Calculated properties

| compound | space group | functional | result |
|---|---|---|---|
| Zn3Fr2F8 | C2/m, No. 12 | r2SCAN | electrons per atom (filled shells, Zn 3d) 10; band centre from the valence band top (filled shells, Zn 3d) -2.99 eV; electrons per atom (filled shells, F 2p) 5.8; band centre from the valence band top (filled shells, F 2p) -2.38 eV |
| Ag6Ga2Al3 | R-3m | r2SCAN | electrons per atom (filled shells, Ag 4d) 9.8; band centre from the Fermi level (filled shells, Ag 4d) -5.45 eV; electrons per atom (filled shells, Ga 4s) 1.3; band centre from the Fermi level (filled shells, Ga 4s) -5.99 eV; electrons per atom (filled shells, Ga 4p) 2.2; band centre from the Fermi level (filled shells, Ga 4p) -4.00 eV |